{"compound": "Ca2Ge3Ni2", "space_group": "Cmcm", "method": "r2SCAN", "first-neighbor distance r(Ni–Ge) [angstrom]": 2.45, "first-neighbor distance r(Ca–Ni) [angstrom]": 2.86, "first-neighbor distance r(Ca–Ge) [angstrom]": 2.89}
{"compound": "Cs3Mn2O4", "space_group": "P21/c", "method": "r²SCAN+U", "first-neighbor distance r(Mn–O) [angstrom]": 1.88, "first-neighbor distance r(Cs–O) [angstrom]": 2.88}
{"compound": "Ca2Pt5Au5", "space_group": "Pmmm", "method": "r2SCAN", "minimum Pt–Pt interatomic distance [angstrom]": 2.69, "first-neighbor distance r(Pt–Au) [angstrom]": 2.74, "first-neighbor distance r(Ca–Au) [angstrom]": 3.06}
{"compound": "Pt5Ti6Zn", "space_group": "C2/m", "method": "r2SCAN", "first-neighbor distance r(Ti–Pt) [angstrom]": 2.75, "minimum Ti–Ti interatomic distance [angstrom]": 2.77, "first-neighbor distance r(Ti–Zn) [angstrom]": 2.78}
{"compound": "CaZn5", "space_group": "P6/mmm", "method": "r2SCAN", "minimum Zn–Zn interatomic distance [angstrom]": 2.59, "first-neighbor distance r(Ca–Zn) [angstrom]": 3.07}
{"compound": "In9Ni4Pr11", "space_group": "Cmmm", "method": "r2SCAN", "first-neighbor distance r(Pr–Ni) [angstrom]": 2.84, "first-neighbor distance r(Ni–In) [angstrom]": 2.99, "first-neighbor distance r(Pr–In) [angstrom]": 3.26}
{"compound": "MgZn2S3", "space_group": "Cmc21", "method": "r2SCAN", "first-neighbor distance r(Zn–S) [angstrom]": 2.34, "first-neighbor distance r(Mg–S) [angstrom]": 2.45}
{"compound": "AuCuMgY", "space_group": "F-43m", "method": "r2SCAN", "first-neighbor distance r(Mg–Cu) [angstrom]": 2.93, "first-neighbor distance r(Y–Au) [angstrom]": 2.93, "first-neighbor distance r(Y–Cu) [angstrom]": 2.93}